Simulation summary

[G0W0 from r2SCAN] hexagonal Li2O2: calculated excess of the least direct gap over the band gap by G0W0, before the exciton = 0.00 eV